{"compound": "SrSb2Sc2O7", "space_group": "R32", "method": "r2SCAN", "remark": "doubtful: two programs disagree under PBEsol", "refractive index difference ne − no": -0.115}